crystal & symmetry & functional & remark & result \\
\hline
TiNi2Ga/GaN(0001) Schottky contact & - & r2SCAN with HSE06 band edges & this method failed its lab check & n-type barrier height 1.58 eV; p-type barrier height 1.58 eV \\
PdCu4Sb & F-43m & PBEsol & - & density of states within about 0.4 eV of the Fermi energy 0.415 states/eV per atom \\
Mg2CaBa2 & P21/m, #11 & r2SCAN & - & electronic density of states at the Fermi level N(EF) 0.69 per eV per atom \\
Cu2YNaSb2 & P-3m1, #164 & r2SCAN & - & plasma energy 2.34 eV; root-mean-square Fermi velocity 5.92 ×10⁵ m/s; figure of merit ρ0λ 57.8 ×10⁻¹⁶ Ω m²; ħω_p,min 1.13 eV; largest principal plasma frequency 2.75 eV; best-axis ρλ 44.1 ×10⁻¹⁶ Ω m² \\